Calculated properties

LiCrSn2Se6 [C2/m, no. 12]
functional: r2SCAN+rVV10
unit cell volume (Z = 2): 474.2 Å³

vanadium dichloride (VCl2) [C2/m, no. 12]
functional: HSE06+D3(BJ)
unit cell volume: 123.7 Å³
number of formula units Z: 2
volume per atom: 20.61 Å³

CsCeCrO4 [Imma, no. 74]
functional: r2SCAN+U
unit cell volume (Z = 4): 453.0 Å³

W2MoO2Br11 [P-1, no. 2]
functional: r2SCAN+rVV10
unit cell volume (64 atoms): 1798 Å³

Pd4Al [P213]
functional: PBEsol
unit cell volume: 288.7 Å³
number of formula units Z: 4
volume per atom: 14.43 Å³

germanium oxide (GeO2) [C2221, no. 20]
functional: PBEsol
unit cell volume (Z = 8): 392.7 Å³
volume per atom: 16.36 Å³

Hf4Ti4Si5 [Cmmm, no. 65]
functional: PBE
unit cell volume: 479.5 Å³
number of formula units Z: 2

LaLuO3 [P63/mmc]
functional: r2SCAN+rVV10
unit cell volume (Z = 2): 159.8 Å³